| formula | symmetry | theory | result |
|---|---|---|---|
| LaMnPN | P4/nmm, #129 | r2SCAN | magnetic moment 0.10 μB/atom |
| HgMnSe2 | P3m1, #156 | r2SCAN+rVV10 | hole mass (in the ab plane) 0.63 m_e |